DFT results

| compound | symmetry | case | theory | remark | result |
|---|---|---|---|---|---|
| Li3 Rb1 S2 | C2/m | - | r²SCAN shifted to the HSE06 gap | - | n∞ 1.89; high-frequency relative permittivity 3.56; real part of the complex refractive index at 589 nm 1.95; static electronic birefringence 0.018; birefringence Δn at 589 nm 0.025; Abbe number Vd 21 |
| As3 Ca1 Ni4 | P4/mmm | (102) slab, NM calculation | r²SCAN | - | workfunction 4.2 eV |
| Nb3 P1 | P42/n | - | GGA-PBEsol | - | ħΩ_p 2.0 eV; RMS Fermi speed 0.19 ×10⁶ m/s; density of states at the Fermi level for both spins 0.70 per eV per atom; λep 0.52; electron–phonon transport coupling constant λtr 0.53; phonon energy ħω where cumulative λtr(ω) reaches λtr/2 20 meV |
| Ca2 Mg1 Se3 | Immm | - | r²SCAN | - | calculated smallest direct gap 3.176 eV |
| Fe2 Mo1 O4 | C2/m | - | r²SCAN+U | - | volume 11 Å³/atom |
| Au1 Bi1 Pd1 Rh1 | F-43m | - | r²SCAN | - | Rh 4d orbital occupancy per atom 8.5; centre of gravity of the occupied Rh 4d states with respect to the Fermi energy -1.86 eV; Pd 4d orbital occupancy per atom 9.4; centre of gravity of the occupied Pd 4d states with respect to the Fermi energy -2.86 eV; Au 5d orbital occupancy per atom 9.7; centre of gravity of the occupied Au 5d states with respect to the Fermi energy -4.35 eV |
| Ge1 Se1 Te1 | Cc | - | r²SCAN+rVV10 | - | volume 31 Å³/atom |
| Ba1 Co4 In1 O7 | P1 | - | r²SCAN+U | - | distance between the nearest cobalt and oxygen atoms 1.84 Å; distance between the nearest indium and oxygen atoms 2.14 Å; distance between the nearest barium and oxygen atoms 2.74 Å |
| interface of InP with In0.6875Al0.3125P, strained to InP (110) | - | - | HSE06+SOC | - | conduction band offset of In0.6875Al0.3125P with respect to InP 0.275 eV; valence band offset of InP with respect to In0.6875Al0.3125P 0.052 eV; calculated band gap of InP 1.384 eV; calculated band gap of In0.6875Al0.3125P 1.712 eV |
| Ag2 La2 O2 Se1 Te1 | P4mm | point defect F_Te | HSE | further charges may be stable | transition level (+/−) above Ev 0.88 eV; transition level (+/−) below Ec 1.17 eV |
| SnSO4 | Pnma | 119Sn Mössbauer spectrum | r²SCAN+rVV10 | - | Sn Mössbauer isomer shift with respect to CaSnO3 or SnO2 4.00 mm/s; nuclear quadrupole splitting of Sn 1.37 mm/s; Sn-site Vzz -16.6 ×10²¹ V/m²; (Vxx − Vyy)/Vzz at the Sn site 0.06 |
| LiSrHfNbO6 | F-43m | - | SOGGA11 | - | static dielectric constant 125 |
| chalcopyrite BeGeN2 | - | point defect Mn_Ge | r²SCAN with HSE06 band edges | - | donor level (+/0) above Ev 2.02 eV; donor level (+/0) below Ec 2.44 eV; acceptor level (0/−) above Ev 2.47 eV; acceptor level (0/−) below Ec 1.99 eV; double acceptor level (−/2−) above Ev 3.26 eV; double acceptor level (−/2−) below Ec 1.20 eV |
| Co4 Cu1 Sc1 | F-43m | - | r²SCAN | - | partial DOS of Sc 3d states at EF per eV and Sc atom 0.37; partial DOS of Co 3d states at EF per eV and Co atom 0.83; partial DOS of Cu 3d states at EF per eV and Cu atom 0.14 |
| Mn1 Ti1 W2 | P4/nmm | - | r²SCAN | metallic, and in good metals electrons carry most of the heat | bulk/shear modulus ratio 2.54; P-wave velocity VP 5.37 km/s; transverse elastic wave velocity vt 2.72 km/s; average speed of sound 3.05 km/s; TD 373 K; minimal lattice thermal conductivity (k_min) 1.0 W/(m·K) |
| Ca1 Cu9 Ge4 | I4/mcm | - | r²SCAN | - | ε1 at 633 nm -9.7; imaginary part of the dielectric function at 633 nm 32 |